Crystal; Space group; Theory; Total (electronic + ionic) dielectric constant
TaON; C2/m; r2SCAN; 35